DFT results

## OsSbSe (Pbca, No. 61)
r2SCAN+rVV10 results
net magnetic moment: 0.00 μB per formula unit

## VYCsBr6 (P312, No. 149)
r2SCAN+U+rVV10 results
total magnetic moment: 3.00 μB/formula unit

## MnSc2S4Cl2 (I4/mmm, No. 139)
LAK results
remark: another spin order may be lower
magnetic moment: 3.00 μB per formula unit

## TcReCa2O6 (P-1, No. 2)
DFT (r2SCAN) results
net moment: 0.00 μB/formula unit

## Ti2MgS4 (P3m1, No. 156)
vdW-DF-cx results
total magnetic moment per formula unit: 0.00 μB

## Pt6MoTi (P4/mmm, No. 123)
vdW-DF-cx results
remark: another spin order may be lower
total magnetic moment per formula unit: 1.72 μB

## Ga3Sc5 (P63/mcm, No. 193)
DFT (LDA) results
net magnetisation: 0.00 μB per formula unit

## Ba2CaNpS6 (P21/c)
r2SCAN+rVV10 results
magnetic moment: 0.00 μB/formula unit

## LaLiSiO4 (I-4, No. 82)
hybrid DFT (HSE06) results
net moment per formula unit: 0.00 μB

## MnFe4 (C2/m)
DFT (r2SCAN) results
remark: another spin order may be lower
net magnetic moment: 12.77 μB per formula unit

## Au3Zr (Pmmn, No. 59)
r2SCAN+rVV10 results
net moment: 0.00 μB/formula unit

## Al2PtCo3 (Cm, No. 8)
DFT (r2SCAN) results
remark: another spin order may be lower
total magnetic moment per formula unit: 4.71 μB